UO5Se [P21/m] by r²SCAN shifted to the HSE06 gap + SOC -> refractive index at 589 nm (at 37° from c) 1.93, refractive index at 589 nm (at 40° from a) 1.98, refractive index at 589 nm (along b) 2.00
Ni2YSrAs2 [P-3m1] by r2SCAN -> unscreened plasma energy of free electrons 3.38 eV, least unscreened plasma energy over polarisations 0.43 eV, lowest plasmon 14.41 eV, sunlight absorbed by an opaque piece 52 %, daylight through a 10 nm film 41 %, width of hyperbolic range 0.15 eV